At the r²SCAN level, Li10ZnAgCu2 (space group C2) shows a unit cell volume of 433.2 Å³, a number of atoms in the cell of 28 and a volume per atom of 15.47 Å³.

According to r2SCAN+rVV10, Al₂TlAsO₆ (space group #149) has a unit cell volume of 136.7 Å³ and a number of atoms in the cell of 10.

At the MACE-MPA-0 (machine-learned potential) level, GeSiO₄ (space group #65) shows a volume of the conventional unit cell of 106.4 Å³ and a number of formula units Z of 2.

At the r²SCAN level, Zn₄CdO₅ (space group #82) shows a conventional cell volume of 253.2 Å³ and a number of atoms in the cell of 20.

According to r2SCAN+rVV10, AlZnAg₂Se₄ (space group #82) has a conventional cell volume of 385.4 Å³ and a number of formula units Z of 2.

At the r²SCAN level, Pd₅ZrAs (space group #123) shows a cell volume V (Z = 1) of 114.5 Å³.

According to PBEsol, NiTiHfSi₃ (space group #38) has a conventional cell volume (Z = 2) of 174.8 Å³ and a volume per atom of 14.57 Å³.

At the r²SCAN level, HfY₂Mg₃ (space group #123) shows a unit-cell volume of 151.9 Å³ and a number of formula units Z of 1.

According to r²SCAN, MgBe2Se3 (space group Cc) has a unit cell volume (Z = 4) of 477.6 Å³.

At the PBEsol level, TiRuNiSi2 (space group I-4m2) shows a conventional cell volume (Z = 2) of 137.0 Å³.

According to r²SCAN, CdCl2-type NiBr₂ (space group #166) has a unit cell volume (hexagonal axes) of 222.4 Å³ and a number of atoms in the cell of 9.

According to PBEsol, Bi₂Mg₂Ca (space group #164) has a unit cell volume (5 atoms) of 147.5 Å³ and a volume per atom of 29.49 Å³.

According to OFR2, PdHf₂Mg₂ (space group #139) has a unit cell volume (Z = 2) of 197.8 Å³.

According to PET-OMat-S (machine-learned potential), TiSiC₂ (space group #186) has a volume of the unit cell of 95.22 Å³, a number of formula units Z of 2 and a volume per atom of 11.90 Å³.

At the r²SCAN level, Nb2MoO6 (space group P63/mcm) shows a cell volume V (18 atoms) of 206.8 Å³ and a volume per atom of 11.49 Å³.

At the r²SCAN level, TaNbMo2Al12 (space group Pmmm) shows a unit-cell volume of 244.3 Å³ and a number of atoms in the cell of 16.